monoclinic Y₃Zn₂Al₄ (C2/m) by DFT (r2SCAN) => real part of the dielectric function at 633 nm 0.80, absorptive part ε_2 of the complex permittivity for 633 nm light 13
rhombohedral Ba₂Pd₃In (R3̄m) by DFT (r2SCAN) => real part of the dielectric function at 633 nm 1.2, absorptive part ε_2 of the complex permittivity for 633 nm light 12